{"formula": "Zr5Al3C2", "sg": "Cmcm, No. 63", "xc": "r2SCAN meta-GGA", "volume of the conventional unit cell (40 atoms) [Å³]": 690.8}
{"formula": "CsLiAs", "sg": "C2/m, No. 12", "xc": "r²SCAN+rVV10", "volume of the conventional unit cell [Å³]": 346.0, "number of atoms in the cell": 12, "volume per atom [Å³]": 28.83}
{"formula": "LaPdIn2", "sg": "Cmcm, No. 63", "xc": "DFT (PBEsol)", "volume of the conventional unit cell [Å³]": 368.3, "number of atoms in the cell": 16}
{"formula": "double perovskite La2CoPtO6", "xc": "r²SCAN+U", "volume of the conventional unit cell [Å³]": 252.6, "number of atoms in the cell": 20}
{"formula": "CrPt12Zn3", "sg": "P4/mmm, No. 123", "xc": "r²SCAN+rVV10", "volume of the conventional unit cell (16 atoms) [Å³]": 233.4, "volume per atom [Å³]": 14.59}
{"formula": "IrNi5Cu2Al8", "sg": "Cmmm", "xc": "PET-OMat-S (machine-learned potential)", "volume of the conventional unit cell [Å³]": 401.8, "number of formula units Z": 2, "volume per atom [Å³]": 12.56}
{"formula": "HfRu3C", "sg": "Pm-3m, No. 221", "xc": "r2SCAN meta-GGA", "volume of the conventional unit cell [Å³]": 66.90, "number of atoms in the cell": 5, "volume per atom [Å³]": 13.38}
{"formula": "Ga2Se3", "sg": "I4_1md, No. 109", "xc": "HSE06 hybrid DFT", "volume of the conventional unit cell [Å³]": 567.4, "number of atoms in the cell": 20}
{"formula": "LaScS3", "sg": "Pnma, No. 62", "xc": "DFT (PBE)", "volume of the conventional unit cell (20 atoms) [Å³]": 433.6, "volume per atom [Å³]": 21.68}
{"formula": "KPd2P4", "sg": "I4/mmm, No. 139", "xc": "r2SCAN meta-GGA", "volume of the conventional unit cell [Å³]": 273.1, "number of atoms in the cell": 14}
{"formula": "Ba2WO5", "sg": "Pnma", "xc": "HSE06 hybrid DFT", "volume of the conventional unit cell [Å³]": 490.9, "number of atoms in the cell": 32}
{"formula": "Ta2NbAsB2", "sg": "Amm2", "xc": "TM", "volume of the conventional unit cell (Z = 2) [Å³]": 169.6}
{"formula": "HfCoNi2Be2", "sg": "Cmmm, No. 65", "xc": "r2SCAN meta-GGA", "volume of the conventional unit cell (Z = 2) [Å³]": 133.8, "volume per atom [Å³]": 11.15}
{"formula": "HfZr2TaS8", "sg": "P2/m", "xc": "PBE+D3(BJ)", "volume of the conventional unit cell [Å³]": 248.8, "number of formula units Z": 1}
{"formula": "NbVMoAl", "sg": "Ama2, No. 40", "xc": "DFT (PBEsol)", "volume of the conventional unit cell (16 atoms) [Å³]": 242.3}
{"formula": "Zr4TiGa", "sg": "P4/mmm, No. 123", "xc": "HSE06 hybrid DFT", "volume of the conventional unit cell (Z = 1) [Å³]": 125.4}